monoclinic YMo2SbO9 (C2/c, #15), terbium dopant on an yttrium site (Tb_Y), site 4e at 0 0.13 0.25, in the growth that favours it most by r2SCAN with HSE06 band edges => formation energy for EF in the middle of the band gap 0.04 eV
Hf2Ni2Cu (Immm) by DFT (r2SCAN) => hyperbolic bandwidth 0.00 eV, interband ε2 averaged over 800–2500 nm 37
tetragonal Hf5Ag (P4/mmm, #123) by hybrid DFT (HSE06) => calculated band gap Eg 0.00 eV
monoclinic antimony sulfide (P21/c, #14), -0.8% biaxial strain in the (010) plane by r2SCAN+D3(BJ) (remark: without LO-TO splitting) => highest optical phonon frequency at Γ 352 cm^-1
hexagonal NaAlAsH (P63mc, #186), +2% uniaxial strain along [11-20] by DFT (PBEsol) => wavenumber of the lowest-lying optical phonon at the Brillouin zone centre (negative if imaginary) 57.17 cm^-1, mean electronic dielectric constant ε∞ 6.731, isotropically averaged refractive index n(λ → ∞) 2.595
tetragonal Ti2Co5AlB2 (P4/mbm, #127) by DFT (r2SCAN) => m(Ti) -0.08 Bohr magnetons, m(B) -0.03 Bohr magnetons
Ag6MgBr8 (Fm-3m) by r2SCAN+rVV10 => energy separation between the two highest valence bands 0.00 eV
Rh2CdMg3 (Cmmm) by DFT-LDA => E_f -0.38 eV atom⁻¹
Y3HfRu4 (P4/mmm) by DFT (r2SCAN) => G 61.0 GPa, Young's modulus E 159 GPa, Poisson's ratio 0.31, ρ_calc 9.40 g/cm^3, incompressibility K 137 GPa, universal anisotropy 0.44
monoclinic Cu4Si2S4TeSe (Cm, #8) by DFT (PBEsol) => bulk elastic modulus 82 GPa
orthorhombic La4Pd3Ga (Pmm2, #25) by DFT (r2SCAN) => Ga-site Vzz -3.64 ×10²¹ V/m², Ga-site field-gradient asymmetry parameter 0.99, abs(CQ) for Ga 15.0 MHz, highest zero-field quadrupole resonance frequency of the Ga nuclei 8.66 MHz
monoclinic KTl2CrCl6 (P21/c, #14) by r2SCAN+U+rVV10 => K-site Vzz 0.96 ×10²¹ V/m², K-site field-gradient asymmetry parameter 0.39, abs(CQ) for K 1.40 MHz, highest zero-field quadrupole resonance frequency of the K nuclei 0.720 MHz, Tl-site Vzz -3.51 ×10²¹ V/m², Tl-site field-gradient asymmetry parameter 0.33